Within HSE06, InAl$_2$P$_2$Bi in P3m1, trigonal (constrained to the InAl$_2$P$_2$Sb lattice) is found to have a calculated E$_{gap}$ of 0.00 eV.
NaRa$_2$O$_6$Cl in Fm$\bar{3}$m, cubic was studied in PBEsol, where its modulus of rigidity (Hill average) equals 45.15 GPa, its VRH-averaged elastic modulus E equals 116.0 GPa, its elastic stiffness coefficient c$_{11}$ equals 138.5 GPa, its elastic stiffness coefficient c$_{12}$ equals 65.08 GPa and its elastic stiffness coefficient c$_{44}$ equals 51.85 GPa.
Within r²SCAN, Ti$_2$WNb$_2$C$_5$ in R3m, rhombohedral is found to have a cell parameter a of 3.109 Å and a lattice parameter c of 38.09 Å.
Zr$_2$PtGe$_2$ in C2/m, monoclinic was studied in r²SCAN, where its calculated E$_{gap}$ equals 0.00 eV.
SrMn$_2$As$_2$ in I4/mmm, tetragonal was studied in r²SCAN, where its √⟨u_c²⟩ of Sr at 298 K equals 0.129 Å, its Sr RMS displacement ⊥ c at 298 K equals 0.119 Å, its √⟨u_c²⟩ of Mn at 298 K equals 0.110 Å, its Mn RMS displacement ⊥ c at 298 K equals 0.095 Å, its √⟨u_c²⟩ of As at 298 K equals 0.096 Å and its As RMS displacement ⊥ c at 298 K equals 0.099 Å.
BaLaCrO$_4$ in I4mm, tetragonal was studied in r2SCAN+U, where its vibrational Helmholtz free energy at 50 K equals 54 meV/atom, its vibrational Helmholtz free energy at 100 K equals 52 meV/atom, its vibrational Helmholtz free energy at 200 K equals 40 meV/atom, its vibrational Helmholtz free energy at 298 K equals 20 meV/atom, its vibrational Helmholtz free energy at 600 K equals -80 meV/atom and its vibrational Helmholtz free energy at 1000 K equals -270 meV/atom.
Within r²SCAN, V$_6$CrSi in Pm$\bar{3}$, cubic is found to have an Im ε$_{inter}$ at ħω = 0.5 eV of 123, an Im ε$_{inter}$ at ħω = 0.75 eV of 94, an Im ε$_{inter}$ at ħω = 1 eV of 77, an Im ε$_{inter}$ at ħω = 1.25 eV of 52, an Im ε$_{inter}$ at ħω = 1.5 eV of 46 and an Im ε$_{inter}$ at ħω = 2 eV of 30.
The (01-12) surface of Ba3V2O8 in R-3m (ending in O over Ba) was studied in r²SCAN, where its Δz of surface O (positive away from the slab center) equals 0.18 Å.
Within HSE06, B$_3$N$_3$H$_3$Br$_3$ in Pnma, orthorhombic is found to have a calculated E$_{gap}$ of 6.21 eV.
Zr$_5$Zn$_3$ in P4/mmm, tetragonal was studied in r²SCAN, where its average Bader volume of Zr equals 18.6 Å3 and its average Bader volume of Zn equals 21.0 Å3.
Within rev-vdW-DF2, Zr$_2$HfS$_2$Se$_4$ in P3m1, trigonal (biaxially strained by -1.5% in the (0001) plane) is found to have a cell volume per atom of 23.6 Å3/atom.
CsScSSe in R3m, rhombohedral was studied in MS2, where its calculated E$_{gap}$ equals 1.79 eV.